Computed values

Crystal  Symmetry  Theory  Remark  Result  experiment
CsNaPaBr6  P-31c  r2SCAN+rVV10  -  hull distance 48 meV per atom; cohesive energy Ec 3.77 eV/atom; crystal density 3.85 g/cm³; E_form (SOC) -1.804 eV/atom  -
PbSnBr4  P2/m  r2SCAN+rVV10  -  hull distance 48 meV per atom; cohesive energy Ec 2.98 eV/atom; crystal density 5.19 g/cm³; E_form (SOC) -0.843 eV/atom  -
Ba2CeCu2Se5  C2/m  r2SCAN+rVV10  -  hull distance 0.0 meV per atom; cohesive energy Ec 4.71 eV/atom; crystal density 6.01 g/cm³  -
Mg2NiWO6  R3  r2SCAN+U  -  hull distance 51 meV per atom; crystal density 6.17 g/cm³  -
La6TcBr10  P-1  r2SCAN+rVV10  -  hull distance 0.0 meV per atom; cohesive energy Ec 4.61 eV/atom; crystal density 4.79 g/cm³  -
K2HfF6  C2/c  r²SCAN  -  hull distance 0.0 meV per atom; cohesive energy Ec 5.19 eV/atom; crystal density 4.80 g/cm³; E_form (SOC) -3.710 eV/atom  density 4.76 g/cm³
C5H9Cl2N3  P21/c  r2SCAN+rVV10  -  hull distance 229 meV per atom; cohesive energy Ec 4.28 eV/atom; crystal density 1.58 g/cm³  -
RbAuHfTe3  P21/m  r2SCAN+rVV10  -  hull distance 0.0 meV per atom; cohesive energy Ec 4.01 eV/atom; crystal density 7.47 g/cm³; E_form (SOC) -0.866 eV/atom  -
Ba3CeSe7  Imm2  r2SCAN+rVV10  -  hull distance 0.0 meV per atom; cohesive energy Ec 4.58 eV/atom; crystal density 5.39 g/cm³  -
Li2PuTiF8  I-4  r2SCAN+U  -  hull distance 54 meV per atom; crystal density 5.46 g/cm³  -
BaLaFeO4  Pnma  r2SCAN+U  -  hull distance 2 meV per atom; crystal density 6.26 g/cm³  -
Ca3In2Ge3O12 garnet  -  r²SCAN  -  hull distance 0.0 meV per atom; cohesive energy Ec 5.25 eV/atom; crystal density 5.04 g/cm³  -
LaBi2O4At  P4/mmm  r²SCAN  -  hull distance 0.0 meV per atom; crystal density 8.57 g/cm³; E_form (SOC) -1.875 eV/atom  -
Ra4Cu2Sc2O9  Fmmm  r2SCAN+U  -  hull distance 0.0 meV per atom; crystal density 7.39 g/cm³; E_form (SOC) -2.671 eV/atom  -
BiIn2IrO8  Cmmm  r²SCAN  -  hull distance 8 meV per atom; cohesive energy Ec 4.36 eV/atom; crystal density 8.28 g/cm³; E_form (SOC) -1.255 eV/atom  -
MgNi2O4  I41/a  r2SCAN+U  -  hull distance 33 meV per atom; crystal density 4.92 g/cm³  -
Ca2(PO4)Br  Pbcm  r²SCAN  -  hull distance 0.0 meV per atom; cohesive energy Ec 5.54 eV/atom; crystal density 3.57 g/cm³  -
TlTbCdCl6  P-31c  r2SCAN+rVV10  4f levels left out  hull distance 44 meV per atom; crystal density 4.19 g/cm³; E_form (SOC) -1.915 eV/atom  -
RbPt2Te3  R-3m  r2SCAN+rVV10  -  hull distance 0.0 meV per atom; cohesive energy Ec 4.08 eV/atom; crystal density 7.75 g/cm³; E_form (SOC) -0.617 eV/atom  -
CsNaTl2Br8  I-4  r2SCAN+rVV10  -  hull distance 47 meV per atom; cohesive energy Ec 2.55 eV/atom; crystal density 4.65 g/cm³; E_form (SOC) -1.002 eV/atom  -
La2Ag2O2TeSe  P4mm  r²SCAN  -  hull distance 3 meV per atom; cohesive energy Ec 5.17 eV/atom; crystal density 7.16 g/cm³; E_form (SOC) -2.162 eV/atom  -
C16H14MnN3O4  P-1  r2SCAN+rVV10  -  hull distance 228 meV per atom; cohesive energy Ec 5.12 eV/atom; crystal density 1.63 g/cm³  -
CaSn(BO3)2  R-3  r²SCAN  -  hull distance 0.0 meV per atom; cohesive energy Ec 6.11 eV/atom; crystal density 4.17 g/cm³; E_form (SOC) -2.629 eV/atom  density 4.2 g/cm³ (nordenskiöldine, dolomite type, natural mineral)
RbKAu4As2  I-4  r2SCAN+rVV10  -  hull distance 108 meV per atom; cohesive energy Ec 3.16 eV/atom; crystal density 6.96 g/cm³; E_form (SOC) -0.257 eV/atom  -